At the r²SCAN level, Zr2FeCu (space group P4/mmm) shows a ħω_p (intraband, unscreened) of 4.07 eV, a lowest bare plasma energy over all polarisations of 3.16 eV, a lowest volume plasmon energy Ep of 14.52 eV, an absorptance averaged over the solar spectrum in the opaque limit of 42 %, a light transmittance τv of a 10 nm layer of 28 % and a bandwidth of hyperbolic dispersion of 0.00 eV.

According to r²SCAN, A15 V₃Ge has a ħω_p (intraband, unscreened) of 3.52 eV, a lowest volume plasmon energy Ep of 21.21 eV, an absorptance averaged over the solar spectrum in the opaque limit of 38 %, a light transmittance τv of a 10 nm layer of 15 % and an avg. Im ε_inter for λ from 800 to 2500 nm of 44.

According to r²SCAN, Y2Pd4InSn (space group P-3m1) has a ħω_p (intraband, unscreened) of 4.99 eV, a lowest bare plasma energy over all polarisations of 3.51 eV, a lowest volume plasmon energy Ep of 12.20 eV, a plasmonic quality factor −ε1/ε2 at 633 nm of 0.75, an absorptance averaged over the solar spectrum in the opaque limit of 39 % and a light transmittance τv of a 10 nm layer of 53 %.

At the r²SCAN level, cubic Sr-Ir-Al compound Sr₃Ir₄Al₄ (space group No. 217) shows a ħω_p (intraband, unscreened) of 2.64 eV, a lowest volume plasmon energy Ep of 2.94 eV, a spectral width of the transmission window above the plasmon of 0.00 eV, a plasmonic quality factor −ε1/ε2 at 633 nm of 0.50, an absorptance averaged over the solar spectrum in the opaque limit of 43 % and a light transmittance τv of a 10 nm layer of 43 %.

According to r²SCAN, tetragonal Ru-Nb-In compound Ru₂NbIn (space group No. 123) has a ħω_p (intraband, unscreened) of 2.28 eV, a lowest bare plasma energy over all polarisations of 1.39 eV, a lowest volume plasmon energy Ep of 13.56 eV, an absorptance averaged over the solar spectrum in the opaque limit of 45 %, a light transmittance τv of a 10 nm layer of 12 % and a bandwidth of hyperbolic dispersion of 0.00 eV.

According to r²SCAN, tetragonal V-Al-Sn compound V₄AlSn (space group No. 123) has a ħω_p (intraband, unscreened) of 2.05 eV, a lowest bare plasma energy over all polarisations of 0.92 eV, a lowest volume plasmon energy Ep of 18.41 eV, an absorptance averaged over the solar spectrum in the opaque limit of 47 %, a light transmittance τv of a 10 nm layer of 16 % and a bandwidth of hyperbolic dispersion of 0.00 eV.

At the r²SCAN level, tetragonal Sr-Zn-Al-Sn compound Sr₂Zn₄AlSn₃ (space group No. 115) shows a ħω_p (intraband, unscreened) of 4.33 eV, a lowest bare plasma energy over all polarisations of 1.70 eV, a lowest volume plasmon energy Ep of 12.35 eV, an absorptance averaged over the solar spectrum in the opaque limit of 43 %, a light transmittance τv of a 10 nm layer of 16 % and a bandwidth of hyperbolic dispersion of 0.15 eV.

At the r²SCAN level, Sr3Ni3Si7 (space group Amm2) shows a ħω_p (intraband, unscreened) of 3.87 eV, a lowest bare plasma energy over all polarisations of 2.04 eV, a lowest volume plasmon energy Ep of 15.01 eV, a plasmonic quality factor −ε1/ε2 at 633 nm of 0.07, an absorptance averaged over the solar spectrum in the opaque limit of 43 % and a light transmittance τv of a 10 nm layer of 36 %.

At the r²SCAN level, AuCu3-type YIn3 (space group Pm-3m) shows a ħω_p (intraband, unscreened) of 6.44 eV, a lowest volume plasmon energy Ep of 12.20 eV, a plasmonic quality factor −ε1/ε2 at 633 nm of 0.54, an absorptance averaged over the solar spectrum in the opaque limit of 29 %, a light transmittance τv of a 10 nm layer of 17 % and an avg. Im ε_inter for λ from 800 to 2500 nm of 33.

At the r²SCAN level, rhombohedral La-Sc-Mg-Cu compound LaSc₂MgCu₄ (space group No. 166) shows a ħω_p (intraband, unscreened) of 3.25 eV, a lowest bare plasma energy over all polarisations of 3.18 eV, a lowest volume plasmon energy Ep of 12.19 eV, a plasmonic quality factor −ε1/ε2 at 633 nm of 0.56, an absorptance averaged over the solar spectrum in the opaque limit of 38 % and a light transmittance τv of a 10 nm layer of 38 %.

At the r²SCAN level, tetragonal Zr-Co-Pt compound ZrCo₂Pt (space group No. 123) shows a ħω_p (intraband, unscreened) of 4.02 eV, a lowest bare plasma energy over all polarisations of 3.78 eV, a lowest volume plasmon energy Ep of 8.87 eV, an absorptance averaged over the solar spectrum in the opaque limit of 44 %, a light transmittance τv of a 10 nm layer of 11 % and a bandwidth of hyperbolic dispersion of 0.00 eV.

At the r²SCAN level, monoclinic Sc-Zr-Cu compound ScZrCu₃ (space group No. 12) shows a ħω_p (intraband, unscreened) of 2.34 eV, a lowest bare plasma energy over all polarisations of 2.02 eV, a lowest volume plasmon energy Ep of 14.10 eV, a plasmonic quality factor −ε1/ε2 at 633 nm of 0.24, an absorptance averaged over the solar spectrum in the opaque limit of 42 % and a light transmittance τv of a 10 nm layer of 30 %.

According to r²SCAN, orthorhombic Ba-Ag-Ga compound Ba₂Ag₅Ga₄ (space group No. 69) has a ħω_p (intraband, unscreened) of 3.56 eV, a lowest bare plasma energy over all polarisations of 3.36 eV, a lowest volume plasmon energy Ep of 9.23 eV, a plasmonic quality factor −ε1/ε2 at 633 nm of 0.52, an absorptance averaged over the solar spectrum in the opaque limit of 37 % and a light transmittance τv of a 10 nm layer of 30 %.

At the r²SCAN level, orthorhombic Ba-Pd-Zn compound Ba₄PdZn₃ (space group No. 25) shows a ħω_p (intraband, unscreened) of 2.59 eV, a lowest bare plasma energy over all polarisations of 1.49 eV, a lowest volume plasmon energy Ep of 6.90 eV, a plasmonic quality factor −ε1/ε2 at 633 nm of 0.68, an absorptance averaged over the solar spectrum in the opaque limit of 41 % and a light transmittance τv of a 10 nm layer of 47 %.

According to r²SCAN, monoclinic Au-Zn-Sn compound AuZn₂Sn (space group No. 8) has a ħω_p (intraband, unscreened) of 7.22 eV, a lowest bare plasma energy over all polarisations of 6.64 eV, a lowest volume plasmon energy Ep of 11.83 eV, a plasmonic quality factor −ε1/ε2 at 633 nm of 0.80, an absorptance averaged over the solar spectrum in the opaque limit of 24 % and a light transmittance τv of a 10 nm layer of 18 %.

According to r²SCAN, Hf2PtCu3 (space group P4mm) has a ħω_p (intraband, unscreened) of 3.50 eV, a lowest bare plasma energy over all polarisations of 2.10 eV, a lowest volume plasmon energy Ep of 12.47 eV, an absorptance averaged over the solar spectrum in the opaque limit of 51 %, a light transmittance τv of a 10 nm layer of 25 % and a bandwidth of hyperbolic dispersion of 0.00 eV.